Calculated properties

crystal  space group  method  lowest optical-branch frequency at the BZ center (negative for an imaginary mode) [cm-1]
Zr2Ni2AlSb  I-42d  DFT-HSE06  105.9
Cu1 Ge1 Zr1  P4/nmm  SevenNet-l3i5 (machine-learned potential)  88.28